DFT results

monoclinic Pd₆Au₃In [P2₁/m, monoclinic]; r²SCAN; ΔE_hull 24 meV/atom; energy of cohesion 3.97 eV atom⁻¹; electronic density of states at the Fermi level N(EF) 0.50 per eV per atom; unrenormalized Sommerfeld coefficient γ0 11.9 mJ/(mol K²); volumetric mass density 13.83 g/cm³; SOC-corrected formation energy -0.248 eV atom⁻¹
compound Cu₉In₄; r²SCAN; (V_compound − V_elements)/V_elements -9.65 %; heat of formation (ΔH_form) -28.5 kJ/mol; formation energy relative to competing phases 18 kJ/mol; E 141 GPa; modulus of hydrostatic compression 120 GPa; modulus of elasticity in shear 54 GPa
Sc2InSe [P63/mmc]; r²SCAN; ΔE_hull 62 meV/atom; energy of cohesion 4.38 eV atom⁻¹; electronic density of states at the Fermi level N(EF) 0.61 per eV per atom; unrenormalized Sommerfeld coefficient γ0 5.76 mJ/(mol K²); volumetric mass density 5.23 g/cm³
monoclinic Sr₂Ni₃Zn₂ [C2/m, monoclinic]; r²SCAN; ΔE_hull 55 meV/atom; energy of cohesion 3.05 eV atom⁻¹; electronic density of states at the Fermi level N(EF) 0.55 per eV per atom; unrenormalized Sommerfeld coefficient γ0 9.10 mJ/(mol K²); volumetric mass density 5.51 g/cm³
triclinic TaSe₄At [P1̄, triclinic]; r2SCAN+rVV10; ΔE_hull 34 meV/atom; electronic density of states at the Fermi level N(EF) 0.24 per eV per atom; unrenormalized Sommerfeld coefficient γ0 3.42 mJ/(mol K²); volumetric mass density 6.82 g/cm³; SOC-corrected formation energy -0.486 eV atom⁻¹
HfZrAuC [R3m]; r²SCAN; ΔE_hull 104 meV/atom; energy of cohesion 6.52 eV atom⁻¹; electronic density of states at the Fermi level N(EF) 0.46 per eV per atom; unrenormalized Sommerfeld coefficient γ0 4.32 mJ/(mol K²); volumetric mass density 11.89 g/cm³; SOC-corrected formation energy -0.761 eV atom⁻¹
orthorhombic Ta₃Ru₄ [Pnma, orthorhombic]; r²SCAN; ΔE_hull 10 meV/atom; energy of cohesion 7.41 eV atom⁻¹; electronic density of states at the Fermi level N(EF) 0.53 per eV per atom; unrenormalized Sommerfeld coefficient γ0 8.68 mJ/(mol K²); volumetric mass density 14.48 g/cm³; SOC-corrected formation energy -0.412 eV atom⁻¹
AcScPd2Ga2 [P-3m1]; r²SCAN; ΔE_hull 0.0 meV/atom; energy of cohesion 4.46 eV atom⁻¹; electronic density of states at the Fermi level N(EF) 0.69 per eV per atom; unrenormalized Sommerfeld coefficient γ0 9.72 mJ/(mol K²); volumetric mass density 8.24 g/cm³; SOC-corrected formation energy -0.887 eV atom⁻¹
LaAg2Al4Si [P4/nmm]; r²SCAN; ΔE_hull 0.0 meV/atom; energy of cohesion 3.93 eV atom⁻¹; electronic density of states at the Fermi level N(EF) 0.23 per eV per atom; unrenormalized Sommerfeld coefficient γ0 4.40 mJ/(mol K²); volumetric mass density 5.24 g/cm³
tetragonal Y₂Ni₄AlSi₃ [P4̄m2, tetragonal], (001)-plane biaxial strain: -1.6%; PBEsol+DMFT; Sommerfeld coefficient 15.50 mJ/(mol K²)
rhombohedral Zr₂Mo₃Mn [R3̄m, rhombohedral]; r²SCAN; ΔE_hull 25 meV/atom; energy of cohesion 5.36 eV atom⁻¹; electronic density of states at the Fermi level N(EF) 0.70 per eV per atom; unrenormalized Sommerfeld coefficient γ0 9.84 mJ/(mol K²); volumetric mass density 8.20 g/cm³
tetragonal Rh₄Pt [I4/m, tetragonal]; PBEsol+DMFT; Sommerfeld coefficient 19.320 mJ/(mol K²)
tetragonal RhAgIr₆ [P4/mmm, tetragonal]; PBEsol+DMFT; Sommerfeld coefficient 25.440 mJ/(mol K²)
tetragonal BaV₂PbO₆ [P4/mmm, tetragonal]; PBEsol+DMFT; Sommerfeld coefficient 17.63 mJ/(mol K²)
tetragonal WNi₃ [P4/mmm, tetragonal]; PBEsol+DMFT; Sommerfeld coefficient 20.308 mJ/(mol K²)
orthorhombic MgTi₃N₄ [Cmmm, orthorhombic]; first-order quasi-harmonic phonons in HSE06 (with r2SCAN's k-mesh correction); mean linear thermal expansivity αV/3 at 300 K from HSE06 7.7 ppm/°C; HSE06 mean CLTE, 300 K to 1000 K 9.5 ppm/°C; average Grüneisen parameter at 300 K (HSE06) 1.92; HSE06-calculated thermal pressure slope αV·KT at 300 K 6.08 MPa/K; Reuss bound on the bulk modulus at 300 K calculated with the HSE06 hybrid functional 260.4 GPa; isobaric molar heat capacity at 300 K using the HSE06 hybrid functional 146.4 J/(mol K)
cubic CdZn₃Te₄ [P4̄3m, cubic]; r2SCAN+rVV10; phonon entropy at 50 K 60.8 J/(mol K); phonon entropy at 100 K 145.6 J/(mol K); phonon entropy at 200 K 264.0 J/(mol K); phonon entropy at 298 K 340.0 J/(mol K); phonon entropy at 600 K 476.8 J/(mol K); phonon entropy at 1000 K 578.4 J/(mol K)
BaPtBr5 [C2/c]; r2SCAN+rVV10; ΔE_hull 47 meV/atom; energy of cohesion 3.50 eV atom⁻¹; electronic density of states at the Fermi level N(EF) 0.03 per eV per atom; unrenormalized Sommerfeld coefficient γ0 0.49 mJ/(mol K²); volumetric mass density 5.96 g/cm³; SOC-corrected formation energy -1.243 eV atom⁻¹
tetragonal W₂FeB₂ [P4/mbm, tetragonal]; r²SCAN; ΔE_hull 0.0 meV/atom; energy of cohesion 6.97 eV atom⁻¹; electronic density of states at the Fermi level N(EF) 0.35 per eV per atom; unrenormalized Sommerfeld coefficient γ0 4.15 mJ/(mol K²); volumetric mass density 14.06 g/cm³; SOC-corrected formation energy -0.360 eV atom⁻¹
cubic BaInSn₄ [F4̄3m, cubic]; r²SCAN; ΔE_hull 143 meV/atom; energy of cohesion 3.14 eV atom⁻¹; electronic density of states at the Fermi level N(EF) 0.43 per eV per atom; unrenormalized Sommerfeld coefficient γ0 6.12 mJ/(mol K²); volumetric mass density 6.60 g/cm³; SOC-corrected formation energy -0.222 eV atom⁻¹
trigonal TiTaAuN [P3̄m1, trigonal]; r2SCAN, quasi-harmonic to first order, at constant pressure, with the electrons' part, if any; r2SCAN isobaric heat capacity at 300 K 88.4 J/(mol K)
rhombohedral HfMn₂Co₉ [R3̄m, rhombohedral]; r²SCAN; ΔE_hull 72 meV/atom; energy of cohesion 4.71 eV atom⁻¹; electronic density of states at the Fermi level N(EF) 0.89 per eV per atom; unrenormalized Sommerfeld coefficient γ0 25.1 mJ/(mol K²); volumetric mass density 9.10 g/cm³; SOC-corrected formation energy -0.097 eV atom⁻¹
tetragonal VPt₆Ag [P4/mmm, tetragonal]; r²SCAN; ΔE_hull 9 meV/atom; energy of cohesion 5.51 eV atom⁻¹; electronic density of states at the Fermi level N(EF) 1.05 per eV per atom; unrenormalized Sommerfeld coefficient γ0 19.68 mJ/(mol K²); volumetric mass density 18.25 g/cm³; SOC-corrected formation energy -0.284 eV atom⁻¹
Pb4ZrTi3O12 [I4mm]; r²SCAN; isochoric molar heat capacity at 50 K 102 J/(mol K); isochoric molar heat capacity at 100 K 206 J/(mol K); isochoric molar heat capacity at 200 K 342 J/(mol K); isochoric molar heat capacity at 298 K 406 J/(mol K); isochoric molar heat capacity at 600 K 470 J/(mol K); isochoric molar heat capacity at 1000 K 488 J/(mol K)
tetragonal Sc₃Zn₂ [P4/mmm, tetragonal]; r²SCAN; ΔE_hull 29 meV/atom; energy of cohesion 3.32 eV atom⁻¹; electronic density of states at the Fermi level N(EF) 0.80 per eV per atom; unrenormalized Sommerfeld coefficient γ0 9.40 mJ/(mol K²); volumetric mass density 4.44 g/cm³
Hf2Hg [I4/mmm]; r²SCAN; ΔE_hull 0.0 meV/atom; energy of cohesion 4.56 eV atom⁻¹; electronic density of states at the Fermi level N(EF) 0.70 per eV per atom; unrenormalized Sommerfeld coefficient γ0 4.95 mJ/(mol K²); volumetric mass density 14.35 g/cm³; SOC-corrected formation energy -0.214 eV atom⁻¹
Li2NiPdCd2In2 [P-4m2]; r²SCAN; ΔE_hull 14 meV/atom; energy of cohesion 2.71 eV atom⁻¹; electronic density of states at the Fermi level N(EF) 0.32 per eV per atom; unrenormalized Sommerfeld coefficient γ0 6.08 mJ/(mol K²); volumetric mass density 7.96 g/cm³
tetragonal NbV₂Ga [P4₂/mmc, tetragonal], double counting: fixed, bands: pbesol, kelvin: 600; PBEsol+DMFT at 600 K with a fixed double counting; percentage of magnetic-ion-derived states at the poorer edge of the DMFT gap Eg, reported as 0 if Eg is zero or set by a wide band 0.00 %; electronic heat capacity coefficient by DMFT 29.2 mJ/(mol K²)
orthorhombic MgPd₄Au [Cmmm, orthorhombic]; r²SCAN; ΔE_hull 1 meV/atom; energy of cohesion 3.96 eV atom⁻¹; electronic density of states at the Fermi level N(EF) 0.58 per eV per atom; unrenormalized Sommerfeld coefficient γ0 8.16 mJ/(mol K²); volumetric mass density 11.57 g/cm³; SOC-corrected formation energy -0.378 eV atom⁻¹
orthorhombic HfCo₂In [Immm, orthorhombic]; PBEsol+DMFT; Sommerfeld coefficient 30.520 mJ/(mol K²)
rhombohedral Zr₃V₃N₄ [R32, rhombohedral]; PBEsol+DMFT; Sommerfeld coefficient 22.57 mJ/(mol K²)
trigonal Ba₃MnSn₂O₉ [P3̄m1, trigonal]; r2SCAN+U; phonon entropy at 50 K 20 J/(mol K); phonon entropy at 100 K 84 J/(mol K); phonon entropy at 200 K 224 J/(mol K); phonon entropy at 298 K 338 J/(mol K); phonon entropy at 600 K 573 J/(mol K); phonon entropy at 1000 K 758 J/(mol K)